First-principles data

CuAg3Zn2Si2S8 (space group P1), -2% strain applied along the [010] axis; r²SCAN; longest distance from S to its first shell of neighbours: 2.555 Å; mean transverse strain: 0.688 %
barium monoxide (space group P63/mmc); r²SCAN; energy above hull: 10 meV/atom; cohesive energy: 5.19 eV/atom; density: 6.05 g/cm³ [experiment: BaO (Fm-3m): cohesive energy = 233.3 kcal/mol, density = 5.992 g/cm³]
MgGe2Se5 (space group C2221); r²SCAN+rVV10; volume: 25.1 Å³ per atom
BTe (space group R-3m); PBEsol on HSE06 bands with spin–orbit coupling; electron mobility at 300 K (mean over directions): 479.4 cm²/(V s); electron mobility at 300 K (in the basal plane): 621.5 cm²/(V s); electron mobility at 300 K (along c): 195.4 cm²/(V s); hole mobility at 300 K (mean over directions): 567.2 cm²/(V s); hole mobility at 300 K (in the basal plane): 567.9 cm²/(V s); hole mobility at 300 K (along c): 566.0 cm²/(V s)